Simulation summary

Calculations on a Cr3Si/AlGaSb2(001) stack with r²SCAN yield an energy per unit interface area of 2.07 J m⁻².